Li<sub>2</sub>O<sub>7</sub>W<sub>2</sub> [P-1, triclinic] by optB88-vdW => unit cell volume 273.2 Å³, number of formula units Z 2, volume per atom 12.42 Å³
BaO [P4/nmm, tetragonal] by DFT (LDA) => unit cell volume 75.66 Å³, number of atoms in the cell 4, volume per atom 18.92 Å³
AlB<sub>3</sub>Ga<sub>2</sub>P<sub>6</sub> [P3m1, trigonal] by PBE+D3(BJ) => unit cell volume (Z = 1) 194.5 Å³
Mg2MnO4 [Imma] by DFT (r2SCAN) => unit cell volume (28 atoms) 286.4 Å³
ordered Zr<sub>0.5</sub>Ti<sub>0.5</sub>N [P4/mmm, tetragonal] by DFT (r2SCAN) => unit cell volume 43.79 Å³, number of atoms in the cell 4, volume per atom 10.95 Å³
BaCuNd<sub>2</sub>O<sub>5</sub> [P4/mbm, tetragonal] by HSE06+D3 => unit cell volume 253.8 Å³, number of formula units Z 2, volume per atom 14.10 Å³
H<sub>4</sub>MgTl<sub>2</sub> [I4/mmm, tetragonal] by MACE-MPA-0 (machine-learned potential) => unit cell volume 226.7 Å³, number of atoms in the cell 14, volume per atom 16.19 Å³
CeErN<sub>4</sub>Sm<sub>2</sub> [P2/m, monoclinic] by DFT (r2SCAN) => unit cell volume 124.4 Å³, number of atoms in the cell 8, volume per atom 15.55 Å³
Ag<sub>6</sub>Au<sub>3</sub>Cu [C2, monoclinic] by DFT (r2SCAN) => unit cell volume 337.0 Å³, number of atoms in the cell 20, volume per atom 16.85 Å³
HgIn<sub>4</sub>Te<sub>3</sub> [P-43m, cubic] by r²SCAN+rVV10 => unit cell volume 299.4 Å³, number of formula units Z 1
BiHg<sub>3</sub>I<sub>3</sub> [R3m, rhombohedral] by r²SCAN+rVV10 => unit cell volume (hexagonal axes) 811.2 Å³, number of formula units Z 3
GeLa<sub>2</sub>Zn [Fm-3m, cubic] by HISS+SOC => unit cell volume 421.8 Å³, number of formula units Z 4
ordered Hf<sub>0.5</sub>Zr<sub>0.5</sub>O<sub>2</sub> [P2<sub>1</sub>, monoclinic] by DFT (r2SCAN) => unit cell volume (12 atoms) 135.1 Å³
Se<sub>2</sub>Y<sub>3</sub> [R-3m, rhombohedral] by r²SCAN+rVV10 => unit cell volume (hexagonal axes, 15 atoms) 393.6 Å³, volume per atom 26.24 Å³
Ag<sub>2</sub>HfLiNaS<sub>4</sub> [P-42m, tetragonal] by vdW-DF3-opt1 => unit cell volume 215.7 Å³, number of formula units Z 1
Ge<sub>3</sub>Mg<sub>2</sub>O<sub>8</sub> [P6<sub>3</sub>mc, hexagonal] by SevenNet-l3i5 (machine-learned potential) => unit cell volume (Z = 2) 278.0 Å³
ScGe2SbSe5 [P3m1] by rev-vdW-DF2 => unit cell volume 217.1 Å³, number of formula units Z 1
graphite (C) [P63/mmc] by r²SCAN+rVV10 => unit cell volume (4 atoms) 34.63 Å³
SrCu2SnSe4 [Ama2] by DFT (r2SCAN) => unit cell volume (32 atoms) 804.2 Å³, volume per atom 25.13 Å³
Cr<sub>3</sub>SiTe<sub>3</sub> [P6<sub>3</sub>/m, hexagonal] by DFT (r2SCAN) => unit cell volume 340.9 Å³, number of atoms in the cell 14
NiGa4N5 [P-4m2] by DFT (r2SCAN) => unit cell volume 222.6 Å³, number of atoms in the cell 20, volume per atom 11.13 Å³
CeNa<sub>6</sub>O<sub>5</sub> [I4mm, tetragonal] by DFT (r2SCAN) => unit cell volume 339.4 Å³, number of atoms in the cell 24
GeO<sub>3</sub>Ti [Pm-3m, cubic] by DFT-PBEsol => unit cell volume 56.57 Å³, number of formula units Z 1, volume per atom 11.31 Å³
AuRhVW [Pmmm, orthorhombic] by hybrid DFT (HSE06) => unit cell volume 58.31 Å³, number of formula units Z 1